Mg7CdZn16S24 (Pm) / r2SCANh / net magnetic moment: 0.00 μB/atom
Ca3Pd4Ge4 (Immm) / r2SCAN / net magnetic moment: 0.00 μB/atom